First-principles data

Crystal, Space group, Method, Result
hexagonal LiGaSi, "P63/mmc, #194", r2SCAN, cell volume 112.5 Å³; number of formula units Z 2
Rb2LaAcSe4, P2/m, r2SCAN+rVV10, unit cell volume 278.3 Å³; number of atoms in the cell 8
C16H4Cl4N4, P-1, r2SCAN+rVV10, conventional cell volume 343.8 Å³; number of atoms in the cell 28; volume per atom 12.28 Å³
SrCaCd2, Amm2, PET-OMat-S (machine-learned potential), volume of the conventional unit cell 265.3 Å³; number of formula units Z 2
Y4InSnO, Cmcm, r2SCAN, volume of the conventional unit cell 703.4 Å³; number of formula units Z 4
rhombohedral YbHfP2, "R-3m, #166", r2SCAN, volume of the unit cell (hexagonal axes) 237.6 Å³; number of atoms in the cell 12
tetragonal Y3Sc2In2N7, "I4/mmm, #139", r2SCAN, cell volume 371.9 Å³; number of atoms in the cell 28; volume per atom 13.28 Å³
tetragonal HfVCSi, "P4/mmm, #123", PET-OMat-S (machine-learned potential), unit cell volume 57.44 Å³; number of formula units Z 1; volume per atom 14.36 Å³
RuIr7, Fm-3m, PBEsol, conventional cell volume (Z = 4) 446.6 Å³
BaHfTe2, Cmcm, r2SCAN, unit cell volume 1137 Å³; number of atoms in the cell 32
hexagonal LaSH, "P-6m2, #187", PBEsol, cell volume (Z = 1) 52.90 Å³
trigonal KMoO2F, "P3121, #152", LDA, conventional cell volume (Z = 3) 185.4 Å³; volume per atom 12.36 Å³